Calculated properties

We ran r2SCAN on TcGe in P213 and found that its total magnetic moment is 0.00 μB/formula unit.
We ran vdW-DF3-opt2 on MgGa2Te4 in R-3m and found that its total magnetic moment is 0.00 μB/formula unit.
When K6MoO3(SO4)F4 in P3m1 is calculated with r2SCAN, the total magnetic moment is 0.00 μB/formula unit.
We ran r2SCAN+D4 on ZnMoO2Br4 in C2 and found that its total magnetic moment is 0.00 μB/formula unit.
When LaHfO3F in Pc is calculated with r2SCAN, the total magnetic moment is 0.00 μB/formula unit.
We ran r2SCAN on RbNaO in P4/nmm and found that its total magnetic moment is 0.00 μB/formula unit.
When VO2F in Pnma is calculated with r2SCAN+rVV10, the total magnetic moment is 0.00 μB/formula unit.
We ran r2SCAN on Li2NbNi5Sb2 in I4/mmm and found that its total magnetic moment is 0.00 μB/formula unit.